## C11H13N5 in P-1, triclinic
r²SCAN+rVV10 shifted to the HSE06 gap results
zero-frequency electronic refractive index: 1.70
high-frequency dielectric constant ε_∞: 2.89
n(589 nm): 1.73
birefringence in the long-wavelength limit: 0.402
birefringence at a wavelength of 589 nm: 0.434
constringence: 37

## Ba2NBr in R-3m, rhombohedral
r²SCAN+rVV10 results
cell volume per atom: 28.8 Å³ per atom

## Y2AlSi2 in Immm, orthorhombic, ε_biax = -0.5% in the (001) plane
DFT-PBEsol results
remark: without LO-TO splitting
highest-frequency Γ mode without LO–TO splitting: 381 cm^-1

## LiAl2SbO6 in R3, rhombohedral
DFT-r2SCAN results
energy above the hull (EAH): 71 meV per atom
E_coh: 5.35 eV per atom
density: 4.86 g/cc
energy of formation including the spin-orbit interaction: -2.515 eV per atom

## Co2AlB2 in P4/mbm, tetragonal
DFT-r2SCAN results
enthalpy of formation: -0.24 eV per atom

## c-trizirconium tetranitride in I-43d, cubic
PBE0 results
calculated direct gap E_g^dir: 2.25 eV
measured: band gap = 1.6 eV (cubic Th3P4 type, direct; spectroscopy combined with theory, soft X-ray spectroscopy)

## Mg2AgGa in P4/mmm, tetragonal
DFT-r2SCAN results
volume-specific absorption cross-section σ_abs/V of a small sphere in H₂O (400–700 nm): 13 μm²/μm³
volume-specific absorption cross-section σ_abs/V of a small sphere in H₂O (700–1350 nm): 1.7 μm²/μm³

## Ba2Au4InGa3 in P-4m2, tetragonal
DFT-r2SCAN results
principal EFG component V_zz at the Ba site: 2.10 ×10²¹ V/m²
quadrupole asymmetry parameter for barium: 0.14
absolute value of eQV_zz/h at the barium nucleus: 12.0 MHz
frequency of the uppermost Ba NQR line: 6.02 MHz
principal EFG component V_zz at the In site: -4.47 ×10²¹ V/m²
quadrupole asymmetry parameter for indium: 0.00

## RbBaNpO4 in I4mm, tetragonal
DFT-r2SCAN results
closest Np–O contact distance: 2.01 angstrom
closest Ba–O contact distance: 2.70 angstrom
closest Rb–O contact distance: 2.72 angstrom

## GaRh2O6 in P4_2/mnm, tetragonal
DFT-r2SCAN results
closest Rh–O contact distance: 1.93 angstrom
closest Ga–O contact distance: 1.95 angstrom

## YMoGe in Pnma, orthorhombic
DFT-r2SCAN results
real part ε_1 of the complex permittivity for 633 nm light: 5.8
optical dielectric constant (imaginary part, 633 nm): 22

## MgIn3Ga2O8 in Imm2, orthorhombic
r²SCAN+D4 results
cell volume per atom: 12.2 Å³ per atom

## a-BAlZnOx (B:Al:Zn = 50:25:25)
DFT-r2SCAN results
remark: a learned potential made the glass
static relative permittivity ε_r: 6.685

## Cu2CrGeSe4 in I-42m, +3% biaxial strain in the (001) plane
DFT-PBEsol results
cell volume per atom: 21.9 Å³ per atom

## chalcopyrite magnesium silicon diphosphide
DFT-r2SCAN results
NLO coefficient d_powder: 33.3 pm/V
max. d_SHG (all polarizations parallel): 45.5 pm/V
Miller's ratio: 0.110 pm/V

## ScGa2 in Cmmm
DFT-r2SCAN results
intensity reflection coefficient at 450 nm: 58 %
intensity reflection coefficient at 550 nm: 60 %
intensity reflection coefficient at 633 nm: 61 %
intensity reflection coefficient at 650 nm: 61 %

## Ca2NiAgN in P4/mmm, tetragonal
DFT-r2SCAN results
enthalpy of formation: -0.55 eV per atom

## half-Heusler LiMgP
r²SCAN+rVV10 results
shear modulus: 47 GPa
Young's modulus (Y): 111 GPa

## La3InO6 in Cmc2_1, orthorhombic
G0W0 with the Bethe-Salpeter equation (from r²SCAN) results
G0W0-BSE energy of the first direct exciton: 4.44 eV
calculated binding energy of the exciton associated with the optical gap: 0.41 eV

## Re3Si4 in I4/mmm, tetragonal
DFT-r2SCAN results
cell volume per atom: 13.0 Å³ per atom

## Bi4Te4SeS in P2/m, monoclinic, -2.25% [010] uniaxial strain
rev-vdW-DF2 results
remark: doubtful: the gap is so narrow that the bands may be inverted
hole eff. mass (directional harmonic avg.): 0.097 mₑ

## Sc8AsSe3S4 in R-3m
DFT-r2SCAN results
unscreened Drude plasma frequency ħω_p: 3.74 eV
minimum unscreened ħω_p over polarizations: 3.15 eV
lowest bulk plasmon energy: 19.00 eV
localised surface plasmon Q factor (−ε_1/ε_2) for 633 nm light: 0.71
α_s (opaque sample): 46 %
visible light transmittance of a 10 nm film: 68 %

## ScMoNi6 in Pmm2
DFT-r2SCAN results
Fermi-level DOS projected onto Sc 3d orbitals (per eV per Sc atom): 0.27
Fermi-level DOS projected onto Mo 4d orbitals (per eV per Mo atom): 1.26
Fermi-level DOS projected onto Ni 3d orbitals (per eV per Ni atom): 0.60

## amorphous Sr44Si37Al19 oxide
a learned potential results
density: 3.487 g/cc
atomic number density: 66.785 atoms/nm³
cation coordination number (average): 5.301